First-principles data

crystal  symmetry  system  method  result
LiCa2CoH6  Fm-3m, No. 225  -  r2SCAN shifted to the HSE06 gap  α_dir(589 nm) 0.00 per μm; theoretical maximum power conversion efficiency of a 0.5 μm thick solar cell from direct absorption 14.0 %
bcc elemental antimony  -  pressure: 4 GPa  HSE06  density of states N(E) averaged over approximately E_F ± 0.2 eV 0.501 states/eV per atom; Fermi velocity averaged over the Fermi surface 17.36 10⁵ m/s